crystal	space group	system	theory	remark	result
NbTaSr3O8	No. 160	-	LDA	doubtful	hole conductivity effective mass (directional harmonic mean) 2.153 m_e
C6H3F3	C2/c	at 4.5 GPa	rVV10	doubtful	hole conductivity effective mass (directional harmonic mean) 4.676 m_e
Ag3ClI2	No. 44	-	PBEsol	-	hole conductivity effective mass (directional harmonic mean) 0.460 m_e; G_Hill 5.03 GPa; E_Hill 14.39 GPa; polycrystalline Poisson's ratio ν (Hill average) 0.431; speed of sound (longitudinal, polycrystalline) 2.743 km/s
Al2IrCoBe8	No. 115	superlattice period 1 + 1	mBJ	-	hole conductivity effective mass (directional harmonic mean) 0.292 m_e; median of the energy distribution of optical transitions 2.773 eV
Cd2SPo	No. 122	-	r2SCAN	-	hole conductivity effective mass (directional harmonic mean) 0.127 m_e
C10H14O4Pt	No. 2	external pressure of 2 GPa	r²SCAN+D3(BJ)	doubtful: two programs disagree under rVV10	hole conductivity effective mass (directional harmonic mean) 1.663 m_e
proustite silver orthothioarsenite	-	-	PBEsol	-	hole conductivity effective mass (directional harmonic mean) 0.478 m_e
BiInS4	No. 13	-	AK13	-	hole conductivity effective mass (directional harmonic mean) 0.365 m_e